Computed values

Within r2SCAN, PtNiV$_{6}$ in Pm-3, no. 200 is found to have a lowest optical phonon frequency at Γ (imaginary shown as negative) of 121.8 cm-1.
ordered Cs$_{0.8}$K$_{0.2}$H in R-3m, no. 166 was studied in r2SCAN, where its lowest optical phonon frequency at Γ (imaginary shown as negative) equals 25.73 cm-1, its mean electronic dielectric constant ε$_{∞}$ equals 2.848, its direction-averaged n(0) equals 1.688 and its Δn (n$_{e}$ − n$_{o}$) equals 0.005.
Within PBEsol, Nb$_{5}$MoN$_{6}$ in P-6m2, no. 187 is found to have a lowest optical phonon frequency at Γ (imaginary shown as negative) of 84.72 cm-1, a ρ$_{ph}$(300 K) in the ab plane of 22.51 uOhm cm, a phonon-limited resistivity along the c axis at 300 K of 81.16 uOhm cm, an electron-phonon coupling constant λ of 0.323 and an electron mean free path λ (300 K) of 7.929 nm.
Co$_{3}$FeCr$_{2}$Ta$_{6}$ in Immm, no. 71 was studied in r2SCAN, where its lowest optical phonon frequency at Γ (imaginary shown as negative) equals 99.37 cm-1.